Simulation summary

At the r2SCAN with HSE06 band edges level, a Ta monovacancy (V$_{Ta}$) in rhombohedral Li$_4$NbO$_{12}$Ta$_3$ (space group No. 146) (3a (0, 0, 0.39), allowed μ$_i$ giving the lowest defect ΔH$_f$) shows a formation energy with Fermi level at valence band top (charge +3) of 2.08 eV, a formation energy with Fermi level at valence band top (charge 0) of 6.66 eV, a formation energy with Fermi level at valence band top (charge -1) of 9.08 eV, a formation energy with Fermi level at valence band top (charge -2) of 11.80 eV, a formation energy with Fermi level at valence band top (charge -3) of 14.50 eV and a formation energy with Fermi level at valence band top (charge -4) of 16.48 eV.
At the r2SCAN with HSE06 band edges level, a Cd monovacancy (V$_{Cd}$) in orthorhombic BeCd$_2$O$_3$ (space group No. 36) (in the growth environment that most promotes this defect) shows a formation energy with Fermi level at valence band top (charge +4) of 2.39 eV, a formation energy with Fermi level at valence band top (charge +2) of 1.98 eV, a formation energy with Fermi level at valence band top (charge 0) of 3.67 eV, a formation energy with Fermi level at valence band top (charge -1) of 4.03 eV and a formation energy with Fermi level at valence band top (charge -2) of 5.38 eV.
At the r2SCAN with HSE06 band edges level, a La dopant on a Ba site (La$_{Ba}$) in monoclinic BaMg$_3$N$_4$Ti (space group No. 8) (in the growth environment that most promotes this defect) (remark: further charges may be stable) shows a formation energy with Fermi level at valence band top (charge +1) of -1.89 eV.
At the r2SCAN with HSE06 band edges level, interstitial S (S$_{i}$) in spinel MgS$_4$Y$_2$ (space group No. 227) (in the growth environment that most promotes this defect) shows a formation energy with Fermi level at valence band top (charge +2) of 0.09 eV, a formation energy with Fermi level at valence band top (charge +1) of 0.45 eV, a formation energy with Fermi level at valence band top (charge 0) of 1.18 eV and a formation energy with Fermi level at valence band top (charge -2) of 6.67 eV.
At the r2SCAN with HSE06 band edges level, a Cl dopant on an O site (Cl$_{O}$) in orthorhombic strontium lutetium oxide (space group No. 62) (4c site at fractional coordinates (0.48, 0.25, 0.28), growth optimized for forming this defect) (remark: further charges may be stable) shows a formation energy with Fermi level at valence band top (charge +1) of -1.70 eV.
At the r2SCAN with HSE06 band edges level, a N dopant on an O site (N$_{O}$) in russellite BWO (4a (0.23, 0.27, 0.85), allowed μ$_i$ giving the lowest defect ΔH$_f$) (remark: further charges may be stable) shows a formation energy with Fermi level at valence band top (charge +3) of -0.30 eV, a formation energy with Fermi level at valence band top (charge +2) of 0.27 eV, a formation energy with Fermi level at valence band top (charge +1) of 1.68 eV, a formation energy with Fermi level at valence band top (charge 0) of 3.19 eV and a formation energy with Fermi level at valence band top (charge -1) of 4.31 eV.
According to r2SCAN+rVV10 with HSE06 band edges, interstitial H in BaCaMgSbP (space group Cmc21) (in the growth that favours it most) has a formation energy with Fermi level at valence band top (charge +1) of 0.45 eV and a formation energy with Fermi level at valence band top (charge -1) of 1.60 eV.
According to r2SCAN with HSE06 band edges, an Al dopant on a Si site (Al$_{Si}$) in orthorhombic BaN$_8$OSi$_6$ (space group No. 44) (Wyckoff position 4d (0, 0.34, 0.46), growth conditions most favorable for the defect) (remark: further charges may be stable) has a formation energy with Fermi level at valence band top (charge 0) of 2.13 eV and a formation energy with Fermi level at valence band top (charge -1) of 3.03 eV.